Computed values

| Formula | Symmetry | Method | Result |
|---|---|---|---|
| Rb₂NaInCl₆ | Fm3̄m | r2SCAN+rVV10 | electron DOS effective mass 0.46 m₀; Nc at 300 K 7.9e+18 cm^-3; ΔE to next CB 2.32 eV; hole mass 2.2 m₀; hole density-of-states effective mass 8.3 m₀; effective DOS Nv (T = 300 K) 6e+20 cm^-3 |
| ZrOSe | P4/nmm | DFT (r2SCAN) | electron DOS effective mass 0.49 m₀; Nc at 300 K 8.6e+18 cm^-3; ΔE to next CB 0.42 eV; hole mass 0.54 m₀; hole density-of-states effective mass 0.94 m₀; effective DOS Nv (T = 300 K) 2.3e+19 cm^-3 |
| NaNb₁₀O₁₈ | P2₁/c | DFT (r2SCAN) | electron DOS effective mass 0.75 m₀; Nc at 300 K 1.6e+19 cm^-3; ΔE to next CB (same spin) 0.18 eV; energy separation to the opposite-spin conduction band minimum 0.05 eV; hole mass 12 m₀; hole density-of-states effective mass 4.9 m₀ |
| C₁₂H₃₂CuLi₂O₁₈ | P1 | r2SCAN+rVV10 | electron DOS effective mass 6.3 m₀; Nc at 300 K 3.9e+20 cm^-3; ΔE to next CB (same spin) 2.12 eV; energy separation to the opposite-spin conduction band minimum 2.19 eV; hole mass 25 m₀; hole density-of-states effective mass 8.2 m₀ |
| HgZrTeO6 | P-31c | DFT (r2SCAN) | electron DOS effective mass 0.36 m₀; Nc at 300 K 5.4e+18 cm^-3; ΔE to next CB 1.18 eV; hole mass 1.3 m₀; hole density-of-states effective mass 2.9 m₀; effective DOS Nv (T = 300 K) 1.3e+20 cm^-3 |
| Ca₂LaRuO₆ | P1̄ | DFT (r2SCAN) | electron DOS effective mass 2.9 m₀; Nc at 300 K 1.2e+20 cm^-3; ΔE to next CB (same spin) 0.06 eV; hole mass 4.8 m₀; hole density-of-states effective mass 4.5 m₀; effective DOS Nv (T = 300 K) 2.4e+20 cm^-3 |
| RbTl₂PaSe₄ | P2/m | r2SCAN+rVV10 | electron DOS effective mass 7.1 m₀; Nc at 300 K 4.7e+20 cm^-3; ΔE to next CB 0.07 eV; hole mass 0.73 m₀; hole density-of-states effective mass 0.91 m₀; effective DOS Nv (T = 300 K) 2.2e+19 cm^-3 |
| Cs2Cd2SnTe4 | C2/m | r2SCAN+rVV10 | electron DOS effective mass 0.75 m₀; Nc at 300 K 1.6e+19 cm^-3; ΔE to next CB 0.38 eV; hole mass 0.85 m₀; hole density-of-states effective mass 2.0 m₀; effective DOS Nv (T = 300 K) 7.3e+19 cm^-3 |
| Pb₂Te₃ | C2/c | r2SCAN+rVV10 | electron DOS effective mass 1.3 m₀; Nc at 300 K 3.8e+19 cm^-3; ΔE to next CB 0.29 eV; hole mass 0.30 m₀; hole density-of-states effective mass 1.3 m₀; effective DOS Nv (T = 300 K) 3.8e+19 cm^-3 |
| BaSrMgSbP | Cmc2₁ | r2SCAN+rVV10 | electron DOS effective mass 0.52 m₀; Nc at 300 K 9.3e+18 cm^-3; ΔE to next CB 0.76 eV; hole mass 0.55 m₀; hole density-of-states effective mass 0.78 m₀; effective DOS Nv (T = 300 K) 1.7e+19 cm^-3 |
| PdAuF₅ | C2/c | DFT (r2SCAN) | electron DOS effective mass 2.7 m₀; Nc at 300 K 1.1e+20 cm^-3; ΔE to next CB (same spin) 0.20 eV; hole mass 3.9 m₀; hole density-of-states effective mass 3.2 m₀; effective DOS Nv (T = 300 K) 1.5e+20 cm^-3 |
| CuScSnTe₂Se | Cmcm | DFT (r2SCAN) | electron DOS effective mass 1.6 m₀; Nc at 300 K 5e+19 cm^-3; ΔE to next CB 0.04 eV; hole mass 0.55 m₀; hole density-of-states effective mass 0.87 m₀; effective DOS Nv (T = 300 K) 2e+19 cm^-3 |